Calculated properties

formula, symmetry, case, method, result
film of Ca2Sn(001) [Pnma] on BaO2(001) [I4/mmm], -, -, r²SCAN+rVV10 with HSE06 band edges, band offset VBM(Ca2Sn) − VBM(BaO2) 2.77 eV; band offset CBM(Ca2Sn) − CBM(BaO2) -0.71 eV
A15 trimolybdenum silicide, -, "(100) surface plane, half a layer of Mo termination above Mo2Si", r2SCAN meta-GGA, outward displacement of the outermost Mo atoms relative to the slab centre -0.21 angstrom
Ca2Rh3ZnGe4, P-4m2, -, r2SCAN meta-GGA, EFG V_zz (Ca) 1.39 ×10²¹ V/m²; EFG asymmetry parameter η at the Ca site 0.31; magnitude of the Ca quadrupole coupling constant 1.37 MHz; highest Ca NQR frequency 0.291 MHz; EFG V_zz (Zn) 1.46 ×10²¹ V/m²; EFG asymmetry parameter η at the Zn site 0.00
beta-MgMoO4, C2/m, "interstitial Mo, in the growth that favours it most", r²SCAN with HSE06 band edges, formation energy in the +6 charge state with the Fermi level at the valence band maximum -6.34 eV; formation energy in the +5 charge state with the Fermi level at the valence band maximum -6.45 eV; formation energy in the +4 charge state with the Fermi level at the valence band maximum -5.72 eV; formation energy in the +2 charge state with the Fermi level at the valence band maximum -2.08 eV; formation energy in the +1 charge state with the Fermi level at the valence band maximum 1.10 eV